First-principles data

RhAlIn (76.7% In) in No. 221, random-alloy phase by r2SCAN meta-GGA => heat of mixing 41.1 meV atom⁻¹, interaction parameter of mixing Ω_mix 0.460 eV per shared site, density 10.4 g cm⁻³, V/V_Vegard − 1 0.8 %